Simulation summary

Crystal, Space group, System, lab value, Theory, Remark, Result
Sr0.625Ca0.375SnO3, No. 62, random-alloy phase, -, r²SCAN, -, atomic volume 12.9 A^3/atom
rhombohedral LaIrAs2, No. 166, -, -, r²SCAN, -, NN Ir–As separation 2.57 angstrom; NN La–As separation 2.99 angstrom
trigonal BaBi2O6, No. 162, -, -, r²SCAN, -, magnitude of the Bi quadrupole coupling constant 92.8 MHz; highest zero-field quadrupole resonance frequency of the Bi nuclei 15.5 MHz; Vzz at the O nucleus -10.1 ×10²¹ V/m²; ηQ(O) 0.82; magnitude of the O quadrupole coupling constant 6.25 MHz; highest zero-field quadrupole resonance frequency of the O nuclei 1.70 MHz
rhombohedral SrPd6Ga12, No. 166, -, -, r²SCAN, -, real part of the relative permittivity at 633 nm -6.7; ε″(633 nm) 31
LiAc2HS3, Immm, -, -, r²SCAN, -, "sulfur 3p band centre (filled states only, valence band top at zero) -2.35 eV"
InGa2AlO6, P-1, -, -, r²SCAN, -, atomic volume 11.0 A^3/atom
Sc3ZrSn2, Cmmm, -, -, r²SCAN, -, intraband plasma frequency 2.62 eV; Fermi velocity vF (rms) 3.27 ×10⁵ m/s; resistivity–mean free path product (ρλ) 25.1 ×10⁻¹⁶ Ω m²; lowest plasma frequency ωp 1.98 eV; plasma frequency along the direction where it is highest 3.05 eV; resistivity scaling figure of merit ρλ for the best axis 19.9 ×10⁻¹⁶ Ω m²
monoclinic Rb2Na2ThO4, No. 12, -, -, DFT-LDA, -, theoretical Eg 1.88 eV
Pmc21 InGaN2(100) [wurtzite (11-20)] on P-4m2 InGaP2(001) [zincblende (100)], -, -, -, r2SCAN+rVV10, -, work of separation per unit area 1.80 J m⁻²; closest atomic contact across the interface 1.91 angstrom; interfacial dipole -0.0903 eV
YRuRhSn, F-43m, -, -, r²SCAN, -, real part of the relative permittivity at 633 nm 2.4; ε″(633 nm) 16
orthorhombic Ag3AsS4, No. 31, "Er on the Ag site, Wyckoff position 2a at (0, 0.15, 0), chemical potentials most favourable to the defect", -, r2SCAN with HSE06 band edges, further charges may be stable, defect formation energy of the +2 charge state for EF at the valence band edge 0.30 eV; defect formation energy of the +1 charge state for EF at the valence band edge 1.37 eV; defect formation energy of the 0 charge state for EF at the valence band edge 2.19 eV
CaFe2AmO6, P21, -, -, HSE, -, size of the largest magnetic moment inside any americium atomic sphere 4.66 μB; size of the largest magnetic moment inside any iron atomic sphere 3.95 μB
B2 ZrZn, -, -, -, r²SCAN, -, ratio of absorption cross-section to particle volume for a small sphere suspended in water at wavelengths of 400 to 700 nm 12 μm²/μm³; ratio of absorption cross-section to particle volume for a small sphere suspended in water at wavelengths of 700 to 1350 nm 4.6 μm²/μm³
orthorhombic BeZn4Se3Te2, No. 44, "Li on the Zn site (site 2 of 4), 1/12 substitution", -, r²SCAN, -, energy of substitution -0.22 eV
o-HfO2, No. 29, oxygen divacancy, -, HSE, -, "association energy (Fermi level at the host's own trapped hole's level, isolated defects minus complex) -0.15 eV; association energy (EF at midgap, isolated defects minus complex) -0.15 eV; association energy (neutral defects, isolated defects minus complex) 0.07 eV"
tetragonal Ba2Mg2As2O, No. 139, -, -, r2SCAN0, -, theoretical Eg 1.83 eV
orthorhombic Na4Mn2O5, No. 70, at a temperature of 600 K, -, r2SCAN+U, -, median group velocity vg of the heat carriers in the direction of maximum thermal conductivity 3.2 km s⁻¹; median lifetime of the phonons responsible for heat conduction along the easiest heat-flow direction 2.5 ps
tetragonal MnSnGeO6, No. 102, -, -, r2SCAN+U, -, ω_max 812 cm⁻¹; DOS-weighted average phonon frequency ωav 421 cm⁻¹; Debye temperature from the mean phonon frequency 808 K; largest gap in the vibrational density of states (VDOS) 51 cm⁻¹; phonon zero-point energy EZP 78.3 meV atom⁻¹; specific heat at constant volume at 298 K 0.463 kJ/(kg K)
hexagonal LuCuO2, No. 194, -, -, r²SCAN, -, 1D u_rms(Lu) at 298 K 0.081 angstrom; 1D u_rms(Cu) at 298 K 0.116 angstrom; 1D u_rms(O) at 298 K 0.082 angstrom
stannite Cu2MnSnS4, No. 121, -, "band gap = 1.59 eV (stannite, direct)", r²SCAN, -, theoretical Eg 0.51 eV
trigonal Cs3AgSn2Cl9, No. 164, -, -, r2SCAN+rVV10, -, imaginary part of the interband dielectric function at 3 eV 1.4; imaginary part of the interband dielectric function at 5 eV 2.1
(112) tetragonal EuSi2 surface, No. 141, "outermost layer Si, subsurface Eu", -, r²SCAN, -, local magnetic moment of the topmost Eu atoms 6.77 μB
orthorhombic Ba2FeNi2N2, No. 64, -, -, r²SCAN, -, d(log moment)/d(log volume) 0.82
orthorhombic HfSn2, No. 63, -, -, r²SCAN, -, partial DOS of Hf 5d states at EF per eV and Hf atom 0.48; partial DOS of Sn 5s states at EF per eV and Sn atom 0.046; partial DOS of Sn 5p states at EF per eV and Sn atom 0.14
MgSiO3 post-perovskite, No. 63, -, "MgSiO3 (enstatite, Pbca): band gap = 8.8 eV (300 K, normal-incidence specular reflectance)", HSE, -, theoretical Eg 7.04 eV
Na2CaHfSe4, P2/m, -, -, r2SCAN shifted to the HSE06 gap, -, static index of refraction (electronic only) 2.45; high-frequency dielectric constant 6.02; real part of the complex refractive index at 589 nm 2.67; zero-frequency electronic birefringence Δn(0) 0.204; birefringence Δn at 589 nm 0.276; direct absorption onset at α = 1 μm⁻¹ 1.84 eV
Li2AlBS4, I-4, -, -, r²SCAN, -, theoretical width of the largest electronic gap close to EF 3.499 eV; theoretical energy separation between the highest filled and lowest empty states 3.499 eV
tetragonal LaNiPdP2, No. 129, -, -, r²SCAN, -, real part of the relative permittivity at 633 nm 2.8; ε″(633 nm) 16
tetragonal PNO, No. 81, -, -, r²SCAN, without LO-TO splitting, highest optical phonon frequency at Γ 1299 cm⁻¹
cubic HfRhCo4, No. 216, -, -, GGA-PBEsol, -, E_form -0.27 eV per atom
tetragonal ZrCuIn2, No. 123, -, -, r²SCAN, "metallic, and in good metals electrons carry most of the heat", Pugh's ratio B/G 1.77; longitudinal sound velocity 4.65 km s⁻¹; S-wave velocity VS 2.64 km s⁻¹; average acoustic velocity 2.94 km s⁻¹; θ_Debye 326 K; minimum lattice thermal conductivity κ_min 0.77 W/m·K
Nb3Au2 on c-BN (110), -, -, -, r²SCAN, -, interface energy E_int 3.63 J m⁻²